r2SCAN+rVV10 predicts that La6SbAs5 (C2/m) has a calculated bandgap energy of 0.0 eV.

HSE06 hybrid DFT predicts that trigonal VMoAs2 (P-3m1, no. 164) (on the lattice of VMoP2) has a calculated bandgap energy of 0.0 eV.